First-principles data

sodium lithium tungsten oxide NaLiWO4 (Cmcm, orthorhombic)
functional: PBE
magnetic moment: 0.00 μB/formula unit

lead titanium hafnium oxide PbTi2HfO6 (P4/mmm, tetragonal)
functional: PBEsol
magnetic moment: 0.06 μB/formula unit

AgCuSF6 (P21)
functional: r2SCAN+rVV10
magnetic moment: 0.00 μB/formula unit

lanthanum silver gallium sulfide LaAg2GaS4 (I-42m, tetragonal)
functional: HSE06
magnetic moment: 0.00 μB/formula unit

FeB-type MnB (Pnma)
functional: PBE+D3
magnetic moment: 1.79 μB/formula unit

kamiokite (Fe2Mo3O8)
functional: r2SCANh
remark: in its own antiferromagnetic order
magnetic moment: 0.00 μB/formula unit

Dy4InGa3O12 (Ia-3)
functional: r²SCAN
remark: 4f moments left out
magnetic moment: 0.00 μB/formula unit

lithium iron niobium oxide Li3FeNbO5 (P1, triclinic)
functional: r2SCAN+U
magnetic moment: 0.00 μB/formula unit

sodium vanadium fluoride NaVF6 (C2/m, monoclinic)
functional: r²SCAN
magnetic moment: 0.00 μB/formula unit

strontium magnesium zinc oxide SrMg14ZnO16 (I4/mmm, tetragonal)
functional: HSE06
magnetic moment: 0.00 μB/formula unit

GeMn2Se5 (P-3, trigonal)
functional: r2SCAN+rVV10
magnetic moment: 7.00 μB/formula unit

strontium zirconium selenide Sr2ZrSe4 (Pbam, orthorhombic)
functional: r2SCAN+rVV10
magnetic moment: 0.00 μB/formula unit

Dy-Pd-Cu-Au compound DyPdCu3Au (R3m, rhombohedral)
functional: PBEsol
remark: another spin order may be lower
magnetic moment: 4.74 μB/formula unit

cadmium gallium tin arsenide CdGa2SnAs4 (I-4, tetragonal)
functional: r²SCAN
magnetic moment: 0.00 μB/formula unit

yttrium vanadium chromium oxide Y2VCrO6 (P4/mmm, tetragonal)
functional: TPSS
remark: another spin order may be lower
magnetic moment: 4.75 μB/formula unit

sodium chromium hydride Na3Cr2H9 (R3m, rhombohedral)
functional: r²SCAN
magnetic moment: 0.00 μB/formula unit

C22H22N4NiO4 (P-1, triclinic)
functional: r2SCAN+rVV10
magnetic moment: 2.00 μB/formula unit

Mn-Co-In-Ga compound Mn2Co4In3Ga3 (I4/mmm, tetragonal)
functional: PBEsol
remark: another spin order may be lower
magnetic moment: 5.10 μB/formula unit

lithium titanium vanadium oxide Li2TiVO4 (P2/m, monoclinic)
functional: r2SCAN+U
magnetic moment: 0.00 μB/formula unit

niobium zinc silicide Nb4ZnSi (P4/mcc, tetragonal)
functional: r²SCAN
magnetic moment: 0.00 μB/formula unit

rubidium potassium gadolinium chloride Rb2KGdCl6 (Fm-3m, cubic)
functional: PBE+U
magnetic moment: 7.0 μB/formula unit

lutetium vanadium germanide LuVGe (I4/mmm, tetragonal)
functional: r²SCAN
magnetic moment: 0.4 μB/formula unit

scandium nickel tantalum oxide ScNi2TaO6 (R3, rhombohedral)
functional: PBEsol+SOC
magnetic moment: 0.00 μB/formula unit

Ba2LaCu2NbO8 (I4/mcm)
functional: r2SCAN+U
magnetic moment: 0.00 μB/formula unit